Al<sub>3</sub>GaN<sub>3</sub>As (P3m1); PET-OMAD-S (machine-learned potential); cell volume: 104.6 Å³; number of atoms in the cell: 8; volume per atom: 13.08 Å³
PtLaGe<sub>2</sub> (Immm); r2SCAN meta-GGA; cell volume: 668.2 Å³; number of atoms in the cell: 32
B20 PtAl (P213); r2SCAN meta-GGA; cell volume: 116.1 Å³; number of formula units Z: 4
AlInAsP (P3m1); optB88-vdW; cell volume (4 atoms): 100.0 Å³; volume per atom: 25.00 Å³
ZrAu<sub>2</sub>K<sub>2</sub>Te<sub>4</sub> (C222); HSE06 hybrid DFT; cell volume (18 atoms): 599.2 Å³
hexagonal hafnium diboride; r2SCAN meta-GGA; cell volume (3 atoms): 29.64 Å³; volume per atom: 9.880 Å³
GaIn<sub>2</sub>P<sub>3</sub> (P3m1); DFT (PBE); cell volume (Z = 1): 147.4 Å³
PbCs<sub>2</sub>ClF<sub>3</sub> (I4mm); r2SCAN+rVV10; cell volume (Z = 2): 384.6 Å³; volume per atom: 27.47 Å³
Th<sub>2</sub>NBiS (I-4m2); DFT (PBEsol); cell volume (Z = 2): 244.1 Å³
Hf<sub>4</sub>O (Pm-3m); MACE-MPA-0 (machine-learned potential); cell volume: 89.82 Å³; number of formula units Z: 1; volume per atom: 17.96 Å³
gallium orthoniobate (Pnc2); mBEEF; cell volume: 128.6 Å³; number of atoms in the cell: 12; volume per atom: 10.71 Å³
Fe<sub>2</sub>RuIrSr<sub>2</sub>Si<sub>4</sub> (C222); r2SCAN meta-GGA; cell volume (20 atoms): 353.1 Å³
Na4Cu3FeO8 (P-1); r2SCAN+U; cell volume (Z = 2): 348.8 Å³
GaCd<sub>2</sub>LiTe<sub>4</sub> (I-42m); r2SCAN+rVV10; cell volume (Z = 2): 512.8 Å³
PtFe<sub>2</sub>Nb (P4/mmm); DFT (PBEsol); cell volume: 52.98 Å³; number of atoms in the cell: 4
MnP-type ZrTe (Pnma); r2SCAN+rVV10; cell volume: 195.8 Å³; number of formula units Z: 4; volume per atom: 24.48 Å³
half-Heusler yttrium palladium bismuthide; DFT (PBEsol); cell volume (Z = 4): 291.4 Å³; volume per atom: 24.29 Å³
Au<sub>2</sub>Ni<sub>7</sub>La<sub>3</sub> (R-3m); r2SCAN meta-GGA; cell volume (hexagonal axes): 594.4 Å³; number of formula units Z: 3
RhIrNb<sub>6</sub> (Pm-3); DFT-LDA; cell volume: 131.0 Å³; number of atoms in the cell: 8
GaNaH<sub>3</sub> (P2<sub>1</sub>/c); r2SCAN meta-GGA; cell volume: 265.8 Å³; number of atoms in the cell: 20; volume per atom: 13.29 Å³
TaGa<sub>2</sub>O<sub>3</sub> (P2); r2SCAN meta-GGA; cell volume (60 atoms): 827.4 Å³; volume per atom: 13.79 Å³
Hg<sub>5</sub>Se<sub>2</sub>Te<sub>3</sub> (R3m); DFT (PBE); cell volume (hexagonal axes): 1030 Å³; number of formula units Z: 3
Mn3As4O6F6 (I-43m); PBE+U; cell volume (38 atoms): 598.1 Å³
Cr<sub>8</sub>FeCu<sub>3</sub>Se<sub>16</sub> (P-4m2); r2SCAN meta-GGA; cell volume: 563.9 Å³; number of formula units Z: 1; volume per atom: 20.14 Å³
Mo<sub>7</sub>Ta<sub>2</sub>S<sub>2</sub> (I4/mmm); r2SCAN+rVV10; cell volume (Z = 2): 354.6 Å³
Ga<sub>2</sub>ZnNi<sub>3</sub> (P-3m1); r2SCAN meta-GGA; cell volume (Z = 1): 70.80 Å³
Bi<sub>2</sub>Mg<sub>2</sub>Ca (P-3m1); BEEF-vdW; cell volume (Z = 1): 157.6 Å³
CaPb3Se2S2 (P4/mmm); DFT (PBEsol); cell volume (Z = 1): 211.1 Å³
LaYB4C4 (P4/m); r2SCAN meta-GGA; cell volume (10 atoms): 109.5 Å³
HfCu<sub>3</sub>Sb<sub>2</sub> (P4mm); MACE-MPA-0 (machine-learned potential); cell volume (6 atoms): 110.7 Å³; volume per atom: 18.45 Å³
Mo2S3Te (Pmc21); rVV10; cell volume: 247.6 Å³; number of formula units Z: 2
MoW<sub>2</sub>Nb (Pm); PET-OMAD-S (machine-learned potential); cell volume (Z = 1): 64.00 Å³; volume per atom: 16.00 Å³